Calculated properties

AgAl5 (space group Pmmm) was studied in DFT-PBEsol, where its bulk modulus equals 88 GPa.
Within DFT (r2SCAN), Cu9 La3 Zn2 (space group Immm, #71) is found to have a bulk modulus of 87 GPa.
Ag(111) on ZrO2(001) (baddeleyite structure) was studied in r²SCAN+rVV10 with HSE06 band edges, where its electron barrier equals 1.13 eV.
Within r²SCAN+rVV10, CuInGeSe4 (space group I-4) is found to have a volume of 25.1 Å³/atom.
Hg2PoTe (space group P4/mmm) (+1% uniaxial strain along [110]) was studied in HSE12 (remark: without LO-TO splitting), where its top optical phonon equals 104 cm-1.
Na3Mg2PaTe6 (space group C2/m) was studied in r²SCAN+rVV10, where its theoretical least direct gap with spin-orbit coupling equals 1.11 eV.
Within r²SCAN+rVV10, cubic ScPt(110) covered by cubic PtSn$_2$(110) is found to have a work of separation of 2.21 J/m², a shortest distance across of 2.81 Å and a contact potential of 0.92 eV.
Ca2 S1 Se2 Sr1 (space group Immm, #71) (under biaxial strain of -2.4% in the (001) plane) was studied in hybrid DFT (HSE06), where its volume equals 25.8 Å³/atom.
Within WC, Al2 La1 Sc1 Si2 (space group P$\bar{3}$m1, #164) is found to have a density of states within about 0.2 eV of the Fermi level of 0.316 states/eV per atom.
H1 La2 N1 Te1 (space group I$\bar{4}$m2, #119) (calculated at 600 K) was studied in DFT (r2SCAN), where its cubic forces at classical thermal displacements percent of harmonic equals 22, its four phonon percent of heat carrying phonons scattering equals 16 and its tunnelling percent of conductivity equals 5.
Within r²SCAN+rVV10, Cr1 K3 Pu2 Te6 (space group C2/m, #12) is found to have a net moment of 1.08 μB/atom.
Within DFT (r2SCAN), Pd6Ga2Al (space group P42/mnm) is found to have a reflectance (450 nm) of 51 %, a reflectance (550 nm) of 55 %, a reflectance (633 nm) of 61 % and a reflectance (650 nm) of 62 %.
Within DFT (r2SCAN), 2H-AgNiO2 (space group P63/mmc) is found to have an energy of formation of -0.81 eV/atom.
Ag1 B2 O6 Zr1 (space group C2/c, #15) was studied in DFT (r2SCAN), where its distance to the next valence band of its spin equals 0.00 eV.
LaEu2PdPt2Pb3 (space group Amm2) was studied in DFT (r2SCAN), where its mean Bader charge (La) equals 1.53 e, its mean Bader charge (Eu) equals 1.34 e, its mean Bader charge (Pd) equals -0.76 e, its mean Bader charge (Pt) equals -1.43 e and its mean Bader charge (Pb) equals -0.20 e.
Within PBEsol+DMFT, Hf1 Se6 Ti1 Zr1 (space group P312, #149) is found to have a largest lasting moment of a d shell in the paramagnet of 0.000 μB and a largest instantaneous moment of a d shell of 1.449 μB.
NaTbO2 (space group I41/amd) was studied in DFT (r2SCAN), where its volume equals 13.7 Å³/atom.
Ca1 O6 Sr1 Zr2 (space group P4/mmm, #123) was studied in GW (G₀W₀@r²SCAN), where its onset of strong absorption (10 per μm) equals 6.166 eV, its reflectance at 589 nm equals 10.64 %, its refractive index at 589 nm equals 1.968, its extinction coefficient at 589 nm equals 0.000, its refractive index at 193 nm equals 2.701 and its extinction coefficient at 193 nm equals 0.311.
Within r²SCAN with spin–orbit coupling, Be4 Cd1 Te5 (space group I$\bar{4}$m2, #119) is found to have a undoped conductivity over relaxation time (900 K) of 4e-05 ×10¹⁸ per Ω m s.
Within DFT (r2SCAN), the (331) surface of Ca2Nb2O7 (space group Fd-3m) (remark: may be polar) is found to have a surface energy of 1.36 J/m2.
Zr4N3S (space group P63/mmc) was studied in DFT (r2SCAN), where its interband ε2 (0.5 eV) equals 58, its interband ε2 (0.75 eV) equals 31, its interband ε2 (1 eV) equals 33, its interband ε2 (1.25 eV) equals 53, its interband ε2 (1.5 eV) equals 33 and its interband ε2 (2 eV) equals 25.
Bi2 Ca3 O8 (space group I4$_1$/a, #88) was studied in DFT (r2SCAN), where its volume equals 14.4 Å³/atom.
Ba3 S7 Ti2 (space group I4/mmm, #139) (at 2 gigapascals) was studied in DFT-PBEsol, where its lattice constant a equals 4.689 Å, its lattice constant c equals 24.73 Å, its density equals 4.472 g/cm³, its mean distance to the nearest neighbour equals 2.559 Å, its shortest distance from Ba to its first shell of neighbours equals 3.042 Å and its longest distance from Ba to its first shell of neighbours equals 3.335 Å.
Within r²SCAN+rVV10, Sb3NF6 (space group R3) is found to have a net moment of 0.00 μB/atom.
The 99Ru Mössbauer spectrum of Fe2 Ru1 V1 (space group F$\bar{4}$3m, #216) was studied in DFT (r2SCAN), where its isomer shift against Ru metal (Ru) equals 0.07 mm/s and its quadrupole coupling (Ru) equals 0.00 mm/s.
O vacancy in strontianite (SrCO3) (space group Pnma) (site 8d at 0.09 0.03 0.82) was studied in DD-RSH-CAM, where its transition level above valence band (-1/-2) equals 8.05 eV and its transition level below conduction band (-1/-2) equals 1.38 eV.
Y1 Zr3 (space group P6$_3$/mmc, #194) was studied in DFT (r2SCAN), where its resistivity times mean free path along worst axis equals 44.8 ×10⁻¹⁶ Ω m².
Tl2PbThS4 (space group P2/m) was studied in r²SCAN+rVV10, where its energy above hull equals 24 meV/atom, its cohesive energy equals 4.50 eV/atom, its density equals 7.19 g/cm³ and its formation energy with spin-orbit coupling equals -1.117 eV/atom.
Within DFT (r2SCAN), Au3 Ca8 Rh2 (space group Cmmm, #65) is found to have a permittivity at 633 nm (ε1) of -8.2 and a permittivity at 633 nm (ε2) of 13.
Within r²SCAN+U, perovskite Mn$_2$CrSbO$_6$ is found to have an energy above hull of 31 meV/atom, a density of 5.92 g/cm³ and a formation energy with spin-orbit coupling of -1.996 eV/atom.
In the lab, Be4Si2O7(OH)2 (Cmc21) shows a refractive index of 1.602 (bertrandite, at 589 nm) and a size of the birefringence of 0.027 (bertrandite, single crystal). Within r²SCAN shifted to the HSE06 gap, Be4Si2O7(OH)2 (space group Cmc21) is found to have a refractive index at long wavelengths of 1.58, an electronic permittivity of 2.48, a refractive index at 589 nm of 1.58, a birefringence at long wavelengths of 0.023, a birefringence at 589 nm of 0.024 and a Abbe number of 95.
As1 Li2 Tl1 (space group Fm$\bar{3}$m, #225) was studied in DFT-PBEsol, where its bulk modulus equals 42 GPa.